compound & symmetry & system & functional & result \\
\hline
orthorhombic In4GaAs5 & Imm2, orthorhombic & - & SevenNet-l3i5 (machine-learned potential) & volume 28 Å³ per atom \\
hexagonal ZrO & - & for T = 300 K & DFT-r2SCAN & median free path (heat carriers) 79 nm; median speed (heat carriers) 3.8 km/s; median lifetime (heat carriers) 20 ps \\
monoclinic Ca2Ru3B5 & C2, monoclinic & - & DFT-r2SCAN & elastic constant (C46) 3.7 GPa \\
CaAl2Si2-type BaCd2As2 & - & - & r2SCAN+rVV10 & energy above hull 0.0 meV/atom; cohesive energy 3.00 eV/atom; density 6.25 g/cm³ \\